Computed values

With r²SCAN shifted to the HSE06 gap, we obtain for La2PdRhO6 [C2/m] an a-axis refractive index at 589 nm of 2.67, a refractive index at 589 nm normal to the ab plane of 3.39 and a real part of the refractive index for E ∥ b at 589 nm of 3.79.

Calculations on Al4La3Rh2 [C2/m] with r²SCAN yield an electric field gradient Vzz at Rh of 4.72 ×10²¹ V/m² and an EFG asymmetry (Rh) of 0.98.

Calculations on K2NaAlP2 [Ibam] with HSE06 yield an ion-clamped dielectric constant of 5.13, a real part of the refractive index of 2.26, a birefringence of 0.240, a sub-bandgap reflectance of 0.150 and an electronic dipole polarizability of 20.5 Å³ per formula unit.

Calculations on C12H6KN4O2S [P21/m] with r²SCAN+rVV10 shifted to the HSE06 gap yield an α_dir(589 nm) of 0.00 per μm.

Calculations on BaSrNF [R3m] (at 300 K) with r²SCAN yield a median MFP of heat-carrying phonons of 9.3 nm, a median heat-carrier speed of 2.3 km s⁻¹ and a median lifetime of heat-carrying phonons of 4.0 ps.

Calculations on a C substitutional on O in DyO2Rb [R-3m] with r²SCAN with HSE06 band edges (remark: further charges may be stable; 4f levels left out) yield an ε(4+/0) − Ev of 2.22 eV, an Ec − ε(4+/0) of 2.86 eV, an acceptor ionization energy (0/-) of 3.43 eV, an Ec − ε(0/-) of 1.65 eV, an ε(-/2-) − Ev of 4.13 eV and an Ec − ε(-/2-) of 0.94 eV.

Calculations on MoRh3Ti4 [P4/mmm] with r²SCAN yield an E_f of -0.69 eV per atom.

With r²SCAN, we obtain for CoNbNiRh [Pmmm] an electric field gradient Vzz at Nb of 0.78 ×10²¹ V/m², an EFG asymmetry (Nb) of 0.48, a Nb quadrupolar coupling constant CQ (absolute value) of 6.03 MHz, a position of the highest-frequency peak in the niobium NQR spectrum of 0.985 MHz, an electric field gradient Vzz at Co of 3.34 ×10²¹ V/m² and an EFG asymmetry (Co) of 0.52.

Calculations on Cu on Si's site in La3CuSiSe7 [P63] (in the growth that favours it most) with r²SCAN+rVV10 with HSE06 band edges (remark: further charges may be stable) yield a ΔEf(q = -1) with the Fermi energy at the VBM of 2.06 eV, a ΔEf(q = -2) with the Fermi energy at the VBM of 2.97 eV and a ΔEf(q = -3) with the Fermi energy at the VBM of 4.37 eV.

Calculations on GeHf2NiTe5 [R3m] with r²SCAN+rVV10 yield a magnetic moment per atom of 0.00 μB per atom.

Calculations on CdGeNa2S4 [Pc] (spin polarization neglected) with r²SCAN+rVV10 yield a volumetric mass density of 3.03 g cm⁻³ and a cohesive energy of 3.41 eV per atom.

With r²SCAN+rVV10, we obtain for Y2GeAt2 [R-3m] a calculated bandgap energy of 0.37 eV.

Calculations on a Na-site vacancy in BeNa2O4Si [P21/c] (crystallographic site 4e at (0.26, 0.68, 0.14), synthesis conditions most favoring the defect) with r²SCAN with HSE06 band edges (remark: further charges may be stable) yield a ΔEf(q = 0) with the Fermi energy at the VBM of 1.51 eV and a ΔEf(q = -1) with the Fermi energy at the VBM of 3.35 eV.

Calculations on LaY2AlN [P4/mmm] with r²SCAN yield a mean La Bader volume of 23.9 Å³, a mean Y Bader volume of 18.2 Å³, a mean Al Bader volume of 41.1 Å³ and a mean N Bader volume of 15.5 Å³.

With r²SCAN+rVV10, we obtain for Cd3Cl8Sr [R-3m] a V/N of 26.2 A^3/atom.

Calculations on Al2GaNb [I-4m2] with r²SCAN yield a modulus of elasticity in shear of 110 GPa, a modulus of elasticity of 261 GPa, a Poisson's ratio σ of 0.18, a volumetric mass density of 5.76 g cm⁻³, a hydrostatic bulk modulus of 137 GPa and a universal anisotropy index A^U of 0.14.